Calculated properties

C4H8N2OS in P2_1/c, #14 / r2SCAN+D3(BJ) (remark: without LO-TO splitting) / maximum zone-center phonon frequency (no LO-TO splitting): 3519 cm⁻¹
K2NiIO6 in C2/m, #12 / r2SCAN / average QTAIM atomic volume of K: 20.1 Å^3 / average QTAIM atomic volume of Ni: 8.3 Å^3 / average QTAIM atomic volume of I: 8.9 Å^3 / average QTAIM atomic volume of O: 16.1 Å^3
Hf2CN4 in P-3m1, #164 / r2SCAN / frequency of the lowest Γ-point optical mode (negative values denote imaginary frequencies): 116.2 cm⁻¹
amorphous Ge–Sb–Te (8 at.% Ge, 9 at.% Sb and 83 at.% Te) / r2SCAN with HSE06's shift (remark: a learned potential made the glass) / n(1550 nm): 5.027